First-principles data

CaYIrGa (space group Amm2, No. 38)
functional: DFT (r2SCAN)
plasma frequency: 3.52 eV
rms Fermi velocity ⟨v_F²⟩^(1/2): 4.17 ×10⁵ m/s
figure of merit ρ_0λ: 17.4 ×10⁻¹⁶ Ω m²
min. plasma freq.: 3.37 eV
ħω_p (max): 3.78 eV
resistivity scaling figure of merit ρλ for the best axis: 16.2 ×10⁻¹⁶ Ω m²

Fe₃NiAl₄ (space group P2/m, No. 10)
functional: DFT (r2SCAN)
plasma frequency: 2.32 eV
rms Fermi velocity ⟨v_F²⟩^(1/2): 2.54 ×10⁵ m/s
figure of merit ρ_0λ: 25.4 ×10⁻¹⁶ Ω m²
min. plasma freq.: 2.15 eV
ħω_p (max): 2.62 eV
resistivity scaling figure of merit ρλ for the best axis: 20.7 ×10⁻¹⁶ Ω m²

Ta₂NiGa₃ (space group P6₃/mmc, No. 194)
functional: DFT (r2SCAN)
plasma frequency: 3.13 eV
rms Fermi velocity ⟨v_F²⟩^(1/2): 4.03 ×10⁵ m/s
figure of merit ρ_0λ: 21.4 ×10⁻¹⁶ Ω m²
min. plasma freq.: 2.47 eV
ħω_p (max): 4.14 eV
resistivity scaling figure of merit ρλ for the best axis: 12.3 ×10⁻¹⁶ Ω m²

Sc₄HfZr₃ (space group Pmn2₁, No. 31)
functional: DFT (r2SCAN)
plasma frequency: 2.30 eV
rms Fermi velocity ⟨v_F²⟩^(1/2): 1.98 ×10⁵ m/s
figure of merit ρ_0λ: 19.8 ×10⁻¹⁶ Ω m²
min. plasma freq.: 2.27 eV
ħω_p (max): 2.35 eV
resistivity scaling figure of merit ρλ for the best axis: 18.8 ×10⁻¹⁶ Ω m²

Ca₂RhAuN (space group P4/mmm, No. 123)
functional: DFT (r2SCAN)
plasma frequency: 4.96 eV
rms Fermi velocity ⟨v_F²⟩^(1/2): 7.16 ×10⁵ m/s
figure of merit ρ_0λ: 15.0 ×10⁻¹⁶ Ω m²
min. plasma freq.: 2.87 eV
ħω_p (max): 7.57 eV
resistivity scaling figure of merit ρλ for the best axis: 6.68 ×10⁻¹⁶ Ω m²

BaPtAl₄Ge₂ (space group R-3m, No. 166)
functional: DFT (r2SCAN)
plasma frequency: 3.69 eV
rms Fermi velocity ⟨v_F²⟩^(1/2): 5.72 ×10⁵ m/s
figure of merit ρ_0λ: 21.9 ×10⁻¹⁶ Ω m²
min. plasma freq.: 3.20 eV
ħω_p (max): 3.91 eV
resistivity scaling figure of merit ρλ for the best axis: 19.5 ×10⁻¹⁶ Ω m²

CaTi₂Ir₂ (space group I4/mmm, No. 139)
functional: DFT (r2SCAN)
plasma frequency: 3.34 eV
rms Fermi velocity ⟨v_F²⟩^(1/2): 3.23 ×10⁵ m/s
figure of merit ρ_0λ: 16.0 ×10⁻¹⁶ Ω m²
min. plasma freq.: 3.14 eV
ħω_p (max): 3.71 eV
resistivity scaling figure of merit ρλ for the best axis: 13.8 ×10⁻¹⁶ Ω m²

CuNi5Se8 (space group F-43m)
functional: DFT (r2SCAN)
plasma frequency: 2.81 eV
rms Fermi velocity ⟨v_F²⟩^(1/2): 3.25 ×10⁵ m/s
figure of merit ρ_0λ: 22.5 ×10⁻¹⁶ Ω m²
current spin polarisation P: 59 %

Sr₂AgPtO₆ (space group P2₁/c, No. 14)
functional: DFT (r2SCAN)
plasma frequency: 1.03 eV
rms Fermi velocity ⟨v_F²⟩^(1/2): 1.09 ×10⁵ m/s
figure of merit ρ_0λ: 58.8 ×10⁻¹⁶ Ω m²
min. plasma freq.: 0.90 eV
ħω_p (max): 1.15 eV
resistivity scaling figure of merit ρλ for the best axis: 50.9 ×10⁻¹⁶ Ω m²

Ni₅Cu (space group P4/mmm, No. 123)
functional: DFT (r2SCAN)
plasma frequency: 6.64 eV
rms Fermi velocity ⟨v_F²⟩^(1/2): 4.07 ×10⁵ m/s
figure of merit ρ_0λ: 6.11 ×10⁻¹⁶ Ω m²
min. plasma freq.: 6.45 eV
ħω_p (max): 6.74 eV
resistivity scaling figure of merit ρλ for the best axis: 5.67 ×10⁻¹⁶ Ω m²

ScIr₂Sn₂ (space group Pmmn, No. 59)
functional: DFT (r2SCAN)
plasma frequency: 3.83 eV
rms Fermi velocity ⟨v_F²⟩^(1/2): 6.41 ×10⁵ m/s
figure of merit ρ_0λ: 23.1 ×10⁻¹⁶ Ω m²
min. plasma freq.: 2.78 eV
ħω_p (max): 4.46 eV
resistivity scaling figure of merit ρλ for the best axis: 17.2 ×10⁻¹⁶ Ω m²

Ba₂ZnBi₆ (space group C2/m, No. 12)
functional: r2SCAN+rVV10
plasma frequency: 4.36 eV
rms Fermi velocity ⟨v_F²⟩^(1/2): 7.07 ×10⁵ m/s
figure of merit ρ_0λ: 19.4 ×10⁻¹⁶ Ω m²
min. plasma freq.: 3.28 eV
ħω_p (max): 4.96 eV
resistivity scaling figure of merit ρλ for the best axis: 15.9 ×10⁻¹⁶ Ω m²

Sr₃Al₂Si₂ (space group Immm, No. 71)
functional: DFT (r2SCAN)
plasma frequency: 2.33 eV
rms Fermi velocity ⟨v_F²⟩^(1/2): 4.62 ×10⁵ m/s
figure of merit ρ_0λ: 43.4 ×10⁻¹⁶ Ω m²
min. plasma freq.: 0.74 eV
ħω_p (max): 3.03 eV
resistivity scaling figure of merit ρλ for the best axis: 24.5 ×10⁻¹⁶ Ω m²

Ba₄Pd (space group P2/m, No. 10)
functional: r2SCAN+rVV10
plasma frequency: 1.80 eV
rms Fermi velocity ⟨v_F²⟩^(1/2): 3.74 ×10⁵ m/s
figure of merit ρ_0λ: 59.2 ×10⁻¹⁶ Ω m²
ħω_p (max): 2.28 eV
resistivity scaling figure of merit ρλ for the best axis: 37.2 ×10⁻¹⁶ Ω m²

Mg₄Pt₂AlSi (space group P-6m2, No. 187)
functional: DFT (r2SCAN)
plasma frequency: 4.87 eV
rms Fermi velocity ⟨v_F²⟩^(1/2): 10.0 ×10⁵ m/s
figure of merit ρ_0λ: 21.5 ×10⁻¹⁶ Ω m²
min. plasma freq.: 1.26 eV
ħω_p (max): 5.90 eV
resistivity scaling figure of merit ρλ for the best axis: 14.8 ×10⁻¹⁶ Ω m²

YMg2Au (space group F-43m)
functional: DFT (r2SCAN)
plasma frequency: 3.42 eV
rms Fermi velocity ⟨v_F²⟩^(1/2): 4.78 ×10⁵ m/s
figure of merit ρ_0λ: 22.0 ×10⁻¹⁶ Ω m²